Simulation summary

Q: What does DFT (r2SCAN) give for the (100) face of GaRu3 in I4/mmm (thickness t = 5.6 Å)?
A: The mean distance to the nearest neighbour is 2.591 Å, the distance between the film's outermost nuclei is 3.779 Å and the shortest distance between two atoms is 2.519 Å.

Q: What does r²SCAN+rVV10 give for cesium tetrafluoroargentate(III) in I4/mcm?
A: The highest vibration at Γ, without the longitudinal shift is 594 cm⁻¹.

Task: estimate the DFT (PBE) result for CoTl3Cl5 in I4/mcm.
Answer: net magnetic moment 0.00 μB/atom

Task: estimate the DFT (r2SCAN) result for Hg24B14O33 in R3.
Answer: net magnetic moment 0.00 μB/atom

Task: estimate the r²SCAN+D4 result for LaTeBr in Pnma.
Answer: density 6.30 g/cm³ and energy above competing phases 2 meV/atom

Q: What does DFT (r2SCAN) give for Pd3Cu4Be8 in I4/mmm?
A: The volume is 10.2 Å³/atom.

Q: What does mBJ give for Al2YInN4 in I-4 (remark: doubtful)?
A: The hole mass (harmonic mean over directions) is 1.661 m_e.

Q: What does DFT (r2SCAN) give for NbTaC2 in P-6m2?
A: The formation energy is -0.58 eV/atom.

Task: estimate the DFT (PBE) result for HfCuKTe3 in Cmcm.
Answer: formation energy -0.76 eV/atom

Q: What does DFT (r2SCAN) give for CrSc2O6 in C2/c?
A: The density is 3.91 g/cm³ and the cohesive energy is 6.01 eV/atom.

Q: What does PBE0@PBE give for CsNbF6 in R-3?
A: The computed smallest direct gap is 9.094 eV.

Q: What does DFT (r2SCAN) give for Na2SiSe3 in C2/m?
A: The volume is 28.1 Å³/atom.